DFT results

compound	space group	system	method	hole mass (harmonic mean over directions) [m_e]	mean in-plane stress, positive in tension [GPa]
Ba2 Bi1 O6 Ta1	#12	+3% biaxial strain in the (010) plane	r2SCAN	0.425	6.434